Simulation summary

- TmCuSb2 (space group P4/nmm): r2SCAN meta-GGA volume 22.2 Å³ per atom
- NiLaCa<sub>2</sub>Ba (space group P4/mmm): r2SCAN meta-GGA volume 37.3 Å³ per atom